Computed values

When Zr$_{2}$N$_{2}$ICl (P2/m, #10) is calculated with r²SCAN+rVV10, the volume of the conventional unit cell is 232.0 Å³, the number of formula units Z is 2 and the volume per atom is 19.33 Å³.
We ran HSE06 hybrid DFT on zinc-blende MgS and found that its volume of the conventional unit cell (8 atoms) is 181.6 Å³.
We ran MACE-MPA-0 (machine-learned potential) on AlInN$_{2}$ (P3m1, #156) and found that its volume of the conventional unit cell is 52.61 Å³ and its number of formula units Z is 1.
When CaAg2S2 (P-3m1) is calculated with r2SCAN meta-GGA, the volume of the conventional unit cell (5 atoms) is 103.6 Å³.